Computed values

We ran r2SCAN+rVV10 on F6 H3 O1 Sb1 [I2_13, cubic] and found that its mean Bader charge (Sb) is 3.42 e, its mean Bader charge (O) is -1.22 e, its mean Bader charge (H) is 0.70 e and its mean Bader charge (F) is -0.72 e.
When P1 Sc4 Se1 Te2 [P2/m, monoclinic] is calculated with DFT-r2SCAN, the mean Bader charge (Sc) is 1.59 e, the mean Bader charge (P) is -2.12 e, the mean Bader charge (Te) is -1.33 e and the mean Bader charge (Se) is -1.57 e.
When MgRh2O4 [Pnma] is calculated with DFT-r2SCAN, the mean Bader charge (Mg) is 1.77 e, the mean Bader charge (Rh) is 1.32 e and the mean Bader charge (O) is -1.10 e.
We ran r2SCAN+U on Mn2 O6 Sc1 Ta1 [P2_1/c, monoclinic] and found that its mean Bader charge (Mn) is 1.53 e, its mean Bader charge (Sc) is 2.12 e, its mean Bader charge (Ta) is 3.02 e and its mean Bader charge (O) is -1.37 e.
We ran DFT-r2SCAN on Ge1 Mg1 Pd1 Rh1 [F-43m, cubic] and found that its mean Bader charge (Mg) is 1.62 e, its mean Bader charge (Rh) is -0.95 e, its mean Bader charge (Pd) is -0.78 e and its mean Bader charge (Ge) is 0.11 e.
When Ac1 Ba2 O6 U1 [P2_1/c, monoclinic] is calculated with r2SCAN+U, the mean Bader charge (Ba) is 1.57 e, the mean Bader charge (Ac) is 2.24 e, the mean Bader charge (U) is 2.78 e and the mean Bader charge (O) is -1.36 e.
When Ce2 Cs2 Pa1 S6 [C2/m, monoclinic] is calculated with r2SCAN+rVV10, the mean Bader charge (Cs) is 0.82 e, the mean Bader charge (Ce) is 1.88 e, the mean Bader charge (Pa) is 2.25 e and the mean Bader charge (S) is -1.27 e.
When Ca4 Ga2 N1 [I4_1/amd, tetragonal] is calculated with DFT-r2SCAN, the mean Bader charge (Ca) is 1.32 e, the mean Bader charge (Ga) is -1.61 e and the mean Bader charge (N) is -2.06 e.
When O8 S2 Ti1 [C2/m, monoclinic] is calculated with r2SCAN+rVV10, the mean Bader charge (Ti) is 2.41 e, the mean Bader charge (S) is 4.03 e and the mean Bader charge (O) is -1.31 e.
We ran r2SCAN+rVV10 on Ce1 Cu1 Se4 Sr1 [P2_1/m, monoclinic] and found that its mean Bader charge (Sr) is 1.52 e, its mean Bader charge (Ce) is 1.82 e, its mean Bader charge (Cu) is 0.35 e and its mean Bader charge (Se) is -0.92 e.
We ran DFT-r2SCAN on Pd1 Ti1 Zn1 [P6_3/mmc, hexagonal] and found that its mean Bader charge (Ti) is 1.21 e, its mean Bader charge (Pd) is -1.14 e and its mean Bader charge (Zn) is -0.07 e.
We ran DFT-r2SCAN on Ga4 Ir2 La1 Ru1 [R-3m, rhombohedral] and found that its mean Bader charge (La) is 1.54 e, its mean Bader charge (Ru) is -0.45 e, its mean Bader charge (Ir) is -1.31 e and its mean Bader charge (Ga) is 0.38 e.
When Mn1 S2 Sr1 [Cmcm, orthorhombic] is calculated with DFT-r2SCAN, the mean Bader charge (Sr) is 1.56 e, the mean Bader charge (Mn) is 1.16 e and the mean Bader charge (S) is -1.36 e.
When B3 Sc1 V1 [Cmcm, orthorhombic] is calculated with DFT-r2SCAN, the mean Bader charge (Sc) is 1.57 e, the mean Bader charge (V) is 1.11 e and the mean Bader charge (B) is -0.89 e.
We ran DFT-r2SCAN on Ag3 Au4 Sn2 [P-1, triclinic] and found that its mean Bader charge (Ag) is 0.15 e, its mean Bader charge (Au) is -0.45 e and its mean Bader charge (Sn) is 0.67 e.
When Ti2 Zn1 [Cmcm, orthorhombic] is calculated with DFT-r2SCAN, the mean Bader charge (Ti) is 0.45 e and the mean Bader charge (Zn) is -0.90 e.
We ran DFT-r2SCAN on Cu1 Ir3 Si4 Y2 [P-4m2, tetragonal] and found that its mean Bader charge (Y) is 1.80 e, its mean Bader charge (Ir) is -2.33 e, its mean Bader charge (Cu) is -0.13 e and its mean Bader charge (Si) is 0.88 e.
We ran r2SCAN+U on Ca1 Mn1 O8 S2 [C2/m, monoclinic] and found that its mean Bader charge (Ca) is 1.70 e, its mean Bader charge (Mn) is 1.65 e, its mean Bader charge (S) is 4.10 e and its mean Bader charge (O) is -1.44 e.
When C2 Eu1 N2 O2 [R3c, rhombohedral] is calculated with DFT-r2SCAN, the mean Bader charge (Eu) is 1.70 e, the mean Bader charge (C) is 1.84 e, the mean Bader charge (O) is -1.33 e and the mean Bader charge (N) is -1.36 e.
We ran DFT-r2SCAN on Ga2 In1 Mg4 [R-3m, rhombohedral] and found that its mean Bader charge (Mg) is 1.47 e, its mean Bader charge (In) is -1.10 e and its mean Bader charge (Ga) is -2.38 e.
We ran DFT-r2SCAN on Ir2 La4 Sb1 [Cmcm, orthorhombic] and found that its mean Bader charge (La) is 1.36 e, its mean Bader charge (Ir) is -1.88 e and its mean Bader charge (Sb) is -1.68 e.
We ran DFT-r2SCAN on Ag1 S2 V1 [P6_3/mmc, hexagonal] and found that its mean Bader charge (Ag) is 0.30 e, its mean Bader charge (V) is 1.44 e and its mean Bader charge (S) is -0.87 e.
We ran DFT-r2SCAN on Al1 Ga2 Sr1 [Pnma, orthorhombic] and found that its mean Bader charge (Sr) is 1.36 e, its mean Bader charge (Ga) is -1.15 e and its mean Bader charge (Al) is 0.94 e.
We ran DFT-r2SCAN on Zr3Cu4Ga2 [C2/m] and found that its mean Bader charge (Zr) is 1.52 e, its mean Bader charge (Cu) is -0.77 e and its mean Bader charge (Ga) is -0.74 e.